Simulation summary

r2SCAN+U gives SnFeSr2O6 in No. 123 a Vzz at the Sr nucleus of 0.20 ×10²¹ V/m², a Sr-site field-gradient asymmetry parameter of 0.00, a magnitude of the Sr quadrupole coupling constant of 1.49 MHz, a highest-frequency Sr NQR line of 0.249 MHz, a Vzz at the Fe nucleus of -4.83 ×10²¹ V/m² and a Fe-site field-gradient asymmetry parameter of 0.00.

r²SCAN predicts that GaRh2CaP in No. 107 has a Vzz at the Ca nucleus of -2.19 ×10²¹ V/m², a Ca-site field-gradient asymmetry parameter of 0.00, a magnitude of the Ca quadrupole coupling constant of 2.16 MHz, a highest-frequency Ca NQR line of 0.464 MHz, a Vzz at the Rh nucleus of -0.74 ×10²¹ V/m² and a Rh-site field-gradient asymmetry parameter of 0.54.

r²SCAN predicts that Al3Na4Ge3O12Cl sodalite has a Vzz at the O nucleus of 9.05 ×10²¹ V/m², an O-site field-gradient asymmetry parameter of 0.27, a magnitude of the O quadrupole coupling constant of 5.60 MHz, a highest-frequency O NQR line of 1.66 MHz and a Vzz at the Cl nucleus of 0.00 ×10²¹ V/m².

r²SCAN gives MgYB14 in No. 74 a Vzz at the Y nucleus of 7.44 ×10²¹ V/m², an Y-site field-gradient asymmetry parameter of 1, a Vzz at the Mg nucleus of 3.16 ×10²¹ V/m², a Mg-site field-gradient asymmetry parameter of 0.99, a magnitude of the Mg quadrupole coupling constant of 15.2 MHz and a highest-frequency Mg NQR line of 4.03 MHz.

r²SCAN predicts that CsEu(CO3)2 in C2/c has a Vzz at the Cs nucleus of -3.10 ×10²¹ V/m², a Cs-site field-gradient asymmetry parameter of 0.51, a magnitude of the Cs quadrupole coupling constant of 0.257 MHz, a highest-frequency Cs NQR line of 0.054 MHz, a Vzz at the C nucleus of 2.85 ×10²¹ V/m² and a C-site field-gradient asymmetry parameter of 0.12.

r²SCAN gives In5TaZr6 in No. 65 a Vzz at the Ta nucleus of -8.84 ×10²¹ V/m², a Ta-site field-gradient asymmetry parameter of 0.51, a magnitude of the Ta quadrupole coupling constant of 677 MHz and a highest-frequency Ta NQR line of 141 MHz.

r²SCAN gives AlY4Si3 in No. 25 a Vzz at the Al nucleus of 1.30 ×10²¹ V/m², an Al-site field-gradient asymmetry parameter of 0.80, a magnitude of the Al quadrupole coupling constant of 4.60 MHz and a highest-frequency Al NQR line of 1.26 MHz.

r²SCAN predicts that In4ZnTi5 in No. 123 has a Vzz at the Zn nucleus of -4.94 ×10²¹ V/m², a Zn-site field-gradient asymmetry parameter of 0.00, a magnitude of the Zn quadrupole coupling constant of 14.6 MHz and a highest-frequency Zn NQR line of 4.37 MHz.

r²SCAN predicts that silver vanadium trioxide (AgVO3) in No. 148 has a Vzz at the Ag nucleus of -1.70 ×10²¹ V/m², an Ag-site field-gradient asymmetry parameter of 0.00, a Vzz at the V nucleus of 3.64 ×10²¹ V/m², a V-site field-gradient asymmetry parameter of 0.00, a magnitude of the V quadrupole coupling constant of 4.57 MHz and a highest-frequency V NQR line of 0.980 MHz.

r²SCAN predicts that AgLa2Si in No. 38 has a Vzz at the Ag nucleus of 13.9 ×10²¹ V/m², an Ag-site field-gradient asymmetry parameter of 0.14, a Vzz at the Si nucleus of -1.83 ×10²¹ V/m² and a Si-site field-gradient asymmetry parameter of 0.64.

r²SCAN predicts that Al4Ti8C3O in No. 164 has a Vzz at the O nucleus of -1.09 ×10²¹ V/m², an O-site field-gradient asymmetry parameter of 0.00, a magnitude of the O quadrupole coupling constant of 0.676 MHz and a highest-frequency O NQR line of 0.203 MHz.

r2SCAN+rVV10 gives C14H19NO2 in No. 4 a Vzz at the N nucleus of -8.24 ×10²¹ V/m², a N-site field-gradient asymmetry parameter of 0.11, a magnitude of the N quadrupole coupling constant of 4.07 MHz and a highest-frequency N NQR line of 3.16 MHz.

r²SCAN predicts that Nb3FrO8 in No. 63 has a Vzz at the Fr nucleus of -9.73 ×10²¹ V/m² and a Fr-site field-gradient asymmetry parameter of 0.50.

r²SCAN predicts that CuPd4Sc5 in No. 123 has a Vzz at the Cu nucleus of 1.22 ×10²¹ V/m², a Cu-site field-gradient asymmetry parameter of 0.00, a magnitude of the Cu quadrupole coupling constant of 6.50 MHz and a highest-frequency Cu NQR line of 3.25 MHz.

r²SCAN predicts that GdMoO5 in P21/c has a Vzz at the Gd nucleus of -14.5 ×10²¹ V/m², a Gd-site field-gradient asymmetry parameter of 0.93, a magnitude of the Gd quadrupole coupling constant of 446 MHz, a highest-frequency Gd NQR line of 253 MHz, a Vzz at the Mo nucleus of -7.22 ×10²¹ V/m² and a Mo-site field-gradient asymmetry parameter of 0.67.

r²SCAN gives Al6Ga3Ag2 in No. 166 a Vzz at the Ag nucleus of -1.38 ×10²¹ V/m² and an Ag-site field-gradient asymmetry parameter of 0.00.

r2SCAN+U predicts that NpMgKCl6 in No. 163 has a Vzz at the K nucleus of -0.29 ×10²¹ V/m², a K-site field-gradient asymmetry parameter of 0.00, a magnitude of the K quadrupole coupling constant of 0.417 MHz, a highest-frequency K NQR line of 0.208 MHz, a Vzz at the Mg nucleus of -0.029 ×10²¹ V/m² and a Mg-site field-gradient asymmetry parameter of 0.00.

r2SCAN+U gives NpMgBa2O6 in No. 225 a Vzz at the Ba nucleus of 0.00 ×10²¹ V/m², a Vzz at the Mg nucleus of 0.00 ×10²¹ V/m², a Vzz at the O nucleus of 2.07 ×10²¹ V/m², an O-site field-gradient asymmetry parameter of 0.00, a magnitude of the O quadrupole coupling constant of 1.28 MHz and a highest-frequency O NQR line of 0.384 MHz.

r²SCAN gives Ga5Ir2Y in No. 71 a Vzz at the Y nucleus of 12.7 ×10²¹ V/m² and an Y-site field-gradient asymmetry parameter of 0.44.

r²SCAN predicts that Sc3Au5 in P-62m has a Vzz at the Sc nucleus of 2.32 ×10²¹ V/m², a Sc-site field-gradient asymmetry parameter of 0.09, a magnitude of the Sc quadrupole coupling constant of 12.4 MHz and a highest-frequency Sc NQR line of 2.65 MHz.

r2SCAN+rVV10 gives Ba2SrAlO in P4/mmm a Vzz at the Ba nucleus of -10.0 ×10²¹ V/m², a Ba-site field-gradient asymmetry parameter of 0.34, a magnitude of the Ba quadrupole coupling constant of 57.3 MHz, a highest-frequency Ba NQR line of 29.2 MHz, a Vzz at the Sr nucleus of -13.1 ×10²¹ V/m² and a Sr-site field-gradient asymmetry parameter of 0.00.

r²SCAN predicts that LaMg11Ag in C2/m has a Vzz at the La nucleus of 2.90 ×10²¹ V/m², a La-site field-gradient asymmetry parameter of 0.14, a magnitude of the La quadrupole coupling constant of 14.5 MHz, a highest-frequency La NQR line of 3.09 MHz, a Vzz at the Ag nucleus of -2.68 ×10²¹ V/m² and an Ag-site field-gradient asymmetry parameter of 0.20.

r2SCAN+rVV10 gives C5H3BrOS in No. 14 a Vzz at the O nucleus of -17.3 ×10²¹ V/m², an O-site field-gradient asymmetry parameter of 0.21, a magnitude of the O quadrupole coupling constant of 10.7 MHz, a highest-frequency O NQR line of 3.19 MHz, a Vzz at the S nucleus of 15.7 ×10²¹ V/m² and a S-site field-gradient asymmetry parameter of 0.48.

r²SCAN gives Cu2BaSe3 in No. 11 a Vzz at the Ba nucleus of 1.13 ×10²¹ V/m², a Ba-site field-gradient asymmetry parameter of 0.30, a magnitude of the Ba quadrupole coupling constant of 6.46 MHz and a highest-frequency Ba NQR line of 3.28 MHz.